Task: estimate the r2SCAN result for tetragonal Ni9Cu2Ga [P4/mmm].
Answer: R at λ = 450 nm 60 %, R at λ = 550 nm 63 %, R at λ = 633 nm 65 % and R at λ = 650 nm 66 %

Task: estimate the r2SCAN result for orthorhombic Ca3Zn [Pnma].
Answer: R at λ = 450 nm 66 %, R at λ = 550 nm 71 %, R at λ = 633 nm 74 % and R at λ = 650 nm 75 %

Q: What does r2SCAN give for rhombohedral ScAg6Zn8 [R-3]?
A: The R at λ = 450 nm is 70 %, the R at λ = 550 nm is 70 %, the R at λ = 633 nm is 73 % and the R at λ = 650 nm is 73 %.

Q: What does r2SCAN give for monoclinic La3Rh2In3 [C2/m]?
A: The R at λ = 450 nm is 44 %, the R at λ = 550 nm is 53 %, the R at λ = 633 nm is 55 % and the R at λ = 650 nm is 54 %.

Task: estimate the r2SCAN result for SrMg6Ga2 [P4/mmm].
Answer: R at λ = 450 nm 73 %, R at λ = 550 nm 75 %, R at λ = 633 nm 72 % and R at λ = 650 nm 71 %

Task: estimate the r2SCAN result for orthorhombic Ta2Nb3B6 [Cmmm].
Answer: R at λ = 450 nm 47 %, R at λ = 550 nm 52 %, R at λ = 633 nm 55 % and R at λ = 650 nm 56 %

Task: estimate the r2SCAN result for tetragonal Pa2Os2In [P4/mbm].
Answer: R at λ = 450 nm 61 %, R at λ = 550 nm 59 %, R at λ = 633 nm 64 % and R at λ = 650 nm 64 %

Q: What does r2SCAN give for rhombohedral BaNi2Zn [R-3m]?
A: The R at λ = 450 nm is 55 %, the R at λ = 550 nm is 50 %, the R at λ = 633 nm is 52 % and the R at λ = 650 nm is 52 %.

Q: What does r2SCAN give for tetragonal Mg2RhAg [P4/mmm]?
A: The R at λ = 450 nm is 47 %, the R at λ = 550 nm is 58 %, the R at λ = 633 nm is 65 % and the R at λ = 650 nm is 66 %.

Task: estimate the r2SCAN result for hexagonal BaCu2Au3 [P6/mmm].
Answer: R at λ = 450 nm 43 %, R at λ = 550 nm 53 %, R at λ = 633 nm 64 % and R at λ = 650 nm 67 %

Task: estimate the r2SCAN result for rhombohedral Sc2MgRh4In [R-3m].
Answer: R at λ = 450 nm 43 %, R at λ = 550 nm 48 %, R at λ = 633 nm 55 % and R at λ = 650 nm 58 %

Q: What does r2SCAN give for tetragonal YRhGa5 [P4/mmm]?
A: The R at λ = 450 nm is 56 %, the R at λ = 550 nm is 58 %, the R at λ = 633 nm is 58 % and the R at λ = 650 nm is 57 %.

Q: What does r2SCAN give for tetragonal RuRh6Pd [P4/mmm]?
A: The R at λ = 450 nm is 77 %, the R at λ = 550 nm is 81 %, the R at λ = 633 nm is 82 % and the R at λ = 650 nm is 82 %.

Task: estimate the r2SCAN result for PdPtBi [C2/m].
Answer: R at λ = 450 nm 54 %, R at λ = 550 nm 62 %, R at λ = 633 nm 65 % and R at λ = 650 nm 65 %

Q: What does r2SCAN give for cubic ZrNi4Cd [F-43m]?
A: The R at λ = 450 nm is 48 %, the R at λ = 550 nm is 49 %, the R at λ = 633 nm is 62 % and the R at λ = 650 nm is 63 %.

Task: estimate the r2SCAN result for Zr2Pt2Ag [P4/mbm].
Answer: R at λ = 450 nm 45 %, R at λ = 550 nm 47 %, R at λ = 633 nm 49 % and R at λ = 650 nm 49 %